DFT results

MACE-MPA-0 (machine-learned potential) run on yttrium nickel germanide YNi2Ge2 (I4/mmm) finished: conventional cell volume = 162.5 Å³, number of atoms in the cell = 10
DFT (PBEsol) run on cobalt lead sulfide CoPb3S4 (Cmmm) (remark: not the ground state) finished: conventional cell volume = 352.7 Å³, number of atoms in the cell = 16
hybrid DFT (HSE06) run on zinc gold hafnium oxide Zn14AuHf13O42 (P1) finished: conventional cell volume (70 atoms) = 810.6 Å³
r2SCANh run on Ru-Ga compound RuGa2 (Fddd) finished: conventional cell volume (24 atoms) = 332.6 Å³, volume per atom = 13.86 Å³
OFR2 run on vanadium carbide V5C2 (P-1) finished: conventional cell volume (14 atoms) = 156.8 Å³
DFT (PBEsol) run on yttrium selenide Y3Se2 (R-3c) finished: conventional cell volume (hexagonal axes, Z = 6) = 789.6 Å³, volume per atom = 26.32 Å³
MACE-MPA-0+D3(BJ) (machine-learned potential) run on SnGeSi2O8 (P2/m) finished: conventional cell volume = 112.5 Å³, number of atoms in the cell = 12, volume per atom = 9.371 Å³
DFT (r2SCAN) run on LaCo4Si3P9 (R3) finished: conventional cell volume (hexagonal axes) = 723.7 Å³, number of formula units Z = 3
DFT (PBEsol) run on LiCdInTe2Se (Cm) finished: conventional cell volume = 366.4 Å³, number of atoms in the cell = 12
DFT (PBEsol) run on Cd2NF (R-3m) finished: conventional cell volume (hexagonal axes) = 172.3 Å³, number of formula units Z = 3
PET-OMat-S (machine-learned potential) run on Cd2SSe (R3m) finished: conventional cell volume (hexagonal axes) = 335.7 Å³, number of atoms in the cell = 12, volume per atom = 27.98 Å³
hybrid DFT (HSE06) run on Ti-W-Co-Cu compound TiWCoCu (Pmmm) finished: conventional cell volume (Z = 1) = 52.51 Å³
TM run on wurtzite aluminium antimonide finished: conventional cell volume (Z = 2) = 115.9 Å³, volume per atom = 28.97 Å³
DFT (r2SCAN) run on K2AlF5 (P4/mmm) finished: conventional cell volume = 128.5 Å³, number of atoms in the cell = 8
DFT (PBEsol) run on In2Au4SbP (I4/mmm) finished: conventional cell volume = 336.0 Å³, number of formula units Z = 2
PET-OMAD-S (machine-learned potential) run on SrCaAl2Si2O8F2 (C2) finished: conventional cell volume = 355.5 Å³, number of atoms in the cell = 32, volume per atom = 11.11 Å³
DFT (r2SCAN) run on potassium chromium telluride K3CrTe3 (P6_3/mcm) finished: conventional cell volume = 547.8 Å³, number of formula units Z = 2
r2SCAN+D3(BJ) run on Mg2Cd2S2TeSe (P4/mmm) finished: conventional cell volume (8 atoms) = 173.7 Å³, volume per atom = 21.72 Å³
DFT (LDA) run on scandium lead sulfide Sc2PbS4 (R-3m) finished: conventional cell volume (hexagonal axes, Z = 3) = 495.5 Å³
DFT (PBEsol) run on Zr2GeSiO8 (I-4) finished: conventional cell volume = 242.5 Å³, number of formula units Z = 2
DFT (PBE) run on indium gallium oxide InGa3O6 (R-3) finished: conventional cell volume (hexagonal axes, 60 atoms) = 649.4 Å³
hybrid DFT (HSE06) run on tetragonal strontium titanium trioxide finished: conventional cell volume = 236.8 Å³, number of atoms in the cell = 20
r2SCAN+rVV10 run on Y2O2Se (I4/mmm) finished: conventional cell volume (10 atoms) = 174.2 Å³
DFT (r2SCAN) run on Li4Fe5(PO4)6 (P-1) finished: conventional cell volume (39 atoms) = 439.9 Å³
hybrid DFT (HSE06) run on Cu2ZnGeTe4 (Pc) finished: conventional cell volume (Z = 2) = 440.8 Å³
DFT (PBEsol) run on potassium zinc fluoride K3Zn2F7 (I4/mmm) finished: conventional cell volume = 348.1 Å³, number of formula units Z = 2
r2SCAN+U run on lithiophilite (lithium manganese(II) phosphate) finished: conventional cell volume = 301.3 Å³, number of formula units Z = 4
MACE-MPA-0 (machine-learned potential) run on GeHfO3 (Pm-3m) finished: conventional cell volume (Z = 1) = 69.08 Å³
DFT (PBEsol) run on La2Cu2GeAl (P-6m2) finished: conventional cell volume = 131.8 Å³, number of formula units Z = 1
r2SCAN+rVV10 run on silver beryllium tin sulfide Ag2BeSnS4 (I-42m) finished: conventional cell volume (16 atoms) = 333.4 Å³
rVV10 run on HfZr2SeS5 (Cm) finished: conventional cell volume (18 atoms) = 423.5 Å³
r2SCAN+rVV10 run on BN (boron nitride) (Fmm2) finished: conventional cell volume = 71.31 Å³, number of atoms in the cell = 8